Within SevenNet-0 (machine-learned potential), BaPbCu<sub>4</sub>O<sub>6</sub> (C2/m) is found to have a Debye temperature Θ<sub>D</sub> from the average sound velocity of 313.8 K.